{"formula": "tetragonal Rh5CuZn4", "sg": "P4/mmm", "xc": "DFT (r2SCAN)", "unit cell volume [Å³]": 132.0, "number of atoms in the cell": 10, "volume per atom [Å³]": 13.20}
{"formula": "trigonal Na2SrSe2", "sg": "P-3m1", "xc": "DFT (r2SCAN)", "unit cell volume [Å³]": 138.7, "number of formula units Z": 1, "volume per atom [Å³]": 27.73}
{"formula": "cubic double perovskite barium magnesium tungstate", "xc": "B3LYP", "unit cell volume (40 atoms) [Å³]": 548.4}
{"formula": "hexagonal LaPt5", "sg": "P6/mmm", "xc": "WC", "unit cell volume (Z = 1) [Å³]": 110.6}